cesium hexabromouranate(IV) (space group Fm-3m) by r²SCAN+U and HSE06 -> electronic permittivity 3.00, ionic permittivity 3.79, refractive index 1.73, birefringence 0.000, reflectance below the gap 0.072, electronic polarisability 33.8 Å³ per formula unit
potassium magnesium carbonate (space group R-3m) by r²SCAN -> electronic permittivity 2.47, ionic permittivity 3.80, refractive index 1.57, birefringence 0.152, reflectance below the gap 0.050, electronic polarisability 10.4 Å³ per formula unit
NdBi2O4Cl (space group P4/mmm) by HSE06 -> electronic permittivity 4.91, refractive index 2.22, birefringence 0.160, reflectance below the gap 0.143, electronic polarisability 18.9 Å³ per formula unit
BaTb2PdO5 (space group P4/mbm) by HSE06 -> electronic permittivity 4.69, refractive index 2.17, birefringence 0.102, reflectance below the gap 0.136, electronic polarisability 16.5 Å³ per formula unit